compound & space group & functional & remark & result \\
\hline
SnSi$_{5}$Ge$_{6}$ & Cm, #8 & GGA-PBE & - & unit-cell volume (24 atoms) 557.3 Å³ \\
LaTaSbO & P4/nmm & r²SCAN & - & unit-cell volume 172.2 Å³; number of atoms in the cell 8 \\
Ag$_{2}$AsOF$_{5}$ & Imm2, #44 & HSE & - & unit-cell volume (18 atoms) 322.8 Å³ \\
KGaS2 & I-42d & r²SCAN & - & unit-cell volume (Z = 4) 402.9 Å³ \\
LaNb$_{4}$O$_{6}$ & P4/mmm, #123 & r²SCAN & - & unit-cell volume 139.8 Å³; number of formula units Z 1 \\
NbSi & P2$_{1}$3, #198 & MACE-MPA-0 (machine-learned potential) & - & unit-cell volume (Z = 4) 130.6 Å³; volume per atom 16.32 Å³ \\
MgHg$_{2}$ZnTe$_{4}$ & Pmm2, #25 & GGA-PBEsol & doubtful: two programs disagree under PBEsol & unit-cell volume 260.1 Å³; number of atoms in the cell 8 \\
CoCuAl$_{2}$ & P4/mmm, #123 & LAK & - & unit-cell volume 50.56 Å³; number of atoms in the cell 4; volume per atom 12.64 Å³ \\